Compound, Space group, Case, expt., Method, Remark, Result
calcium manganese sulfide Ca5MnS6, C2/m, -, -, HSE06, -, calculated band gap 3.33 eV
strontium palladium antimonide SrPd6Sb4, P-6m2, "Eu_Sr, 1 in 6", -, r²SCAN, -, density of states within about 0.4 eV of the Fermi level 0.475 states/eV per atom; spin polarisation near the Fermi level 10.86 %; net spin moment of the cell 6.955 μB; largest spin moment on one atom 6.484 μB
GaAl2P2As, Imm2, -, -, PBEsol, without LO-TO splitting, highest zone-center phonon 429 cm-1
NaCl-type SnTe, -, -, formation enthalpy = -61.1 kJ/mol (cubic), LDA, -, formation energy -0.25 eV/atom
AlSiSe, R-3m, hole carriers, -, r²SCAN + spin-orbit coupling, -, Seebeck coefficient at 300 K (doping 1e+18 per cm³) 477 μV/K; Seebeck coefficient at 300 K (doping 1e+19 per cm³) 282 μV/K; Seebeck coefficient at 300 K (doping 1e+20 per cm³) 108 μV/K; Seebeck coefficient at 300 K (doping 1e+21 per cm³) 38 μV/K
Mg2Ta7V2Be32C26, R3m, -, -, r²SCAN, -, formation energy -0.35 eV/atom
KSb(PO4)2, R-3, -, -, r²SCAN, -, energy above hull 0.0 meV/atom; cohesive energy 4.92 eV/atom; density 3.47 g/cm³; formation energy with spin-orbit coupling -2.170 eV/atom
Ga0.938Cu0.062N, P6_3mc, disordered solid solution, -, r²SCAN, -, mean nearest neighbour distances (Ga–N) 1.95 Å; mean nearest neighbour distances (Cu–N) 1.97 Å
calcium scandium titanium oxide CaSc2TiO6, R3, "Sc_Ti, in the growth that favours it most", -, r²SCAN with HSE06 band edges, further charges may be stable, formation energy with Fermi level in mid gap -0.40 eV
Ge2BrCl3, C2/m, -, -, r²SCAN+rVV10, -, mean Bader basin volume (Ge) 19.2 Å³; mean Bader basin volume (Br) 36.6 Å³; mean Bader basin volume (Cl) 29.8 Å³
Mg2AgSn2 intermetallic, Cmmm, -, -, r²SCAN, elastically unstable, elastic constant (C11) 79.2 GPa; elastic constant (C12) 53.8 GPa; elastic constant (C13) 34.0 GPa; elastic constant (C22) 75.8 GPa; elastic constant (C23) 36.9 GPa; elastic constant (C33) 83.6 GPa
calcium molybdenum nitride Ca3MoN4, Pmn2_1, at 300 K, -, r²SCAN, -, lattice thermal conductivity within one 100 nm grain (a) 6.1 W/(m K); lattice thermal conductivity within one 100 nm grain (b) 4.2 W/(m K); lattice thermal conductivity within one 100 nm grain (c) 8.6 W/(m K)
Si-I, -, Sn_Si-Cr_i complex, -, HSE06, -, binding energy (positive if they attract) (Sn_Si(0) + Cr_i(+1) → Sn_Si–Cr_i(+1)) 0.05 eV
sodium titanium telluride NaTi4Te8, R-3m, -, -, r²SCAN+rVV10, -, formation energy -0.86 eV/atom
Y2Sn intermetallic, P-62m, -, -, r²SCAN, -, "sizes of spin moments (with spin-orbit coupling, Y) 0.45 μB; net spin moment (with spin-orbit coupling) 1.96 μB per formula unit"
Cr2CAs, P6_3/mmc, -, -, r²SCAN + spin-orbit coupling, -, magnetic anisotropy constant -0.29 MJ/m³; magnetic anisotropy energy -0.043 meV per magnetic atom